When Y<sub>10</sub>In<sub>3</sub>Sn<sub>3</sub> (P-62m) is calculated with r2SCAN meta-GGA, the net spin magnetic moment including spin–orbit interaction is 0.75 μB per formula unit.
We ran r2SCAN meta-GGA on WNi5Pt6 (Immm) and found that its net spin magnetic moment including spin–orbit interaction is 1.97 μB per formula unit.
When Hf<sub>2</sub>CuAl<sub>3</sub> (R-3m) is calculated with r2SCAN meta-GGA, the net spin magnetic moment including spin–orbit interaction is 0.44 μB per formula unit.
When Ba<sub>3</sub>ScPu<sub>2</sub>O<sub>9</sub> (P3m1) is calculated with r²SCAN+U, the net spin magnetic moment including spin–orbit interaction is 0.99 μB per formula unit.
We ran r²SCAN+rVV10 on Ba6RhTe2I3 (C2/m) and found that its net spin magnetic moment including spin–orbit interaction is 1.20 μB per formula unit.
We ran r2SCAN meta-GGA on Ti12GaSn3 (Pmmm) and found that its net spin magnetic moment including spin–orbit interaction is 2.88 μB per formula unit.
We ran r2SCAN meta-GGA on La<sub>2</sub>Sc<sub>2</sub>CSb<sub>2</sub> (I4/mmm) and found that its net spin magnetic moment including spin–orbit interaction is 1.22 μB per formula unit.